Sr₃Pt₄Ge₄ (space group Immm)
functional: r2SCAN meta-GGA
partial DOS of Sr 4d states at EF per eV and Sr atom: 0.28
partial DOS of Pt 5d states at EF per eV and Pt atom: 0.29
partial DOS of Ge 4s states at EF per eV and Ge atom: 0.031
partial DOS of Ge 4p states at EF per eV and Ge atom: 0.44